Simulation summary

| Crystal | Symmetry | Functional | Result |
|---|---|---|---|
| Mg₂CdZnSe₄ | P3m1, #156 | r2SCAN meta-GGA | unit cell volume 208.3 Å³; number of formula units Z 1; volume per atom 26.04 Å³ |
| CaIrGa₃ | I4mm, #107 | r2SCAN meta-GGA | unit cell volume 192.2 Å³; number of atoms in the cell 10; volume per atom 19.22 Å³ |